Computed values

| formula | space group | system | method | result |
|---|---|---|---|---|
| Pd5SiAs | P4/mmm | - | MACE-MPA-0 (machine-learned potential) | lowest zone-centre optic mode frequency (negative when imaginary) 27.86 cm-1 |
| KSeO2F | P2_1/m, no. 11 | +0.8% uniaxial strain along [100] | MACE-MPA-0 (machine-learned potential) | lowest zone-centre optic mode frequency (negative when imaginary) 42.03 cm-1 |
| LiBC | P6_3/mmc, no. 194 | - | PBEsol | lowest zone-centre optic mode frequency (negative when imaginary) 178.6 cm-1; mean clamped-ion dielectric constant 12.09; isotropically averaged refractive index n(λ → ∞) 3.477 |
| AlGa3PAs3 | Amm2, no. 38 | +1.5% biaxial strain in the (001) plane | PET-OMAD-S+D3(BJ) (machine-learned potential) | lowest zone-centre optic mode frequency (negative when imaginary) 51.70 cm-1 |
| WC-type NbN | - | +1.2% shear strain between [11-20] and [0001] | PBEsol | lowest zone-centre optic mode frequency (negative when imaginary) 516.8 cm-1 |
| In3Ga5P2As6 | R3m | +1.6% biaxial strain in the (0001) plane, other dimensions held | MACE-MPA-0+D3(BJ) (machine-learned potential) | lowest zone-centre optic mode frequency (negative when imaginary) 25.07 cm-1 |
| Sn4Cu2Fe | I4/mmm, no. 139 | - | PET-OMat-S (machine-learned potential) | lowest zone-centre optic mode frequency (negative when imaginary) -62.91 cm-1 |
| VMn3 | Pm-3m | - | r²SCAN | lowest zone-centre optic mode frequency (negative when imaginary) 159.3 cm-1 |
| Al4Pt2Co | R-3m, no. 166 | -1.2% biaxial strain in the (0001) plane | r²SCAN | lowest zone-centre optic mode frequency (negative when imaginary) 90.04 cm-1 |
| CoNbSi2 | P4/nmm, no. 129 | - | PET-OMat-S (machine-learned potential) | lowest zone-centre optic mode frequency (negative when imaginary) 141.3 cm-1 |
| CdCa4Ba | P4/mmm, no. 123 | -3% biaxial strain in the (001) plane | HSE06 | lowest zone-centre optic mode frequency (negative when imaginary) 34.83 cm-1 |
| β-Mg2P2O7 | C2/m | - | PBEsol | lowest zone-centre optic mode frequency (negative when imaginary) 60.48 cm-1 |